Calculated properties

compound; symmetry; functional; band-gap ZPR (fixed lattice, r2SCAN phonons) [meV]; ΔEg(300 K) at fixed lattice parameters with r2SCAN phonons [meV]
Mg2AlGe2P5; C2221; r²SCAN's harmonic phonons; -92; -159